At the HSE12s level, Cu3AuS2 (R32) shows a calculated direct band gap of 2.644 eV and a hole effective mass mh* harmonically averaged over directions of 1.106 mₑ.